First-principles data

* KLaNb2O6 (I-42m): DFT (r2SCAN) unit cell dimension a 5.675 angstrom, lattice parameter c 8.076 angstrom, mass density 5.872 g/cm^3, mean nearest-neighbour distance 2.154 angstrom
* Sc2CuAgO4 (C2/m), at 4.5 GPa: DFT (r2SCAN) unit cell dimension a 24.24 angstrom, b-axis lattice constant 3.181 angstrom, lattice parameter c 5.492 angstrom, mass density 5.225 g/cm^3, mean nearest-neighbour distance 1.967 angstrom, d_min(Cu–first shell) 1.847 angstrom